Computed values

[r2SCAN+rVV10] SrVN2 in P4/nmm: magnetic moment per formula unit = 0.00 μB
[r2SCAN meta-GGA] VMn5Si2 in R-3m: magnetic moment per formula unit = 0.00 μB
[r2SCAN meta-GGA] Ti2V2Mo6ZnGe3C8 in Cm: magnetic moment per formula unit = 0.00 μB
[r2SCAN meta-GGA] BaPdF4 in P42/mmc: magnetic moment per formula unit = 0.00 μB
[r2SCAN+U+rVV10] KTlV2Br8 in R-3: magnetic moment per formula unit = 0.00 μB
[r2SCAN meta-GGA] Sc2Zr2GeO6(BO3)2 in C2: magnetic moment per formula unit = 0.00 μB
[HSE06 hybrid DFT] PtMn in Pm-3m (remark: not the ground state): magnetic moment per formula unit = 4.90 μB
[DFT (PBE)] Y4CrGa12 in Im-3m (remark: other calculations of this phase find no net moment): magnetic moment per formula unit = 2.12 μB
[DFT (PBEsol)] Ta6AuGa in Pm-3: magnetic moment per formula unit = 0.00 μB
[PBEsol+SOC] NpN2 in Fm-3m (remark: doubtful): magnetic moment per formula unit = 0.04 μB
[r2SCAN meta-GGA] Gd3Ni2Pb in Pnma: magnetic moment per formula unit = 22.9 μB
[DFT (PBE)] La2Mg2Ir3Si3 in P-4m2: magnetic moment per formula unit = 0.00 μB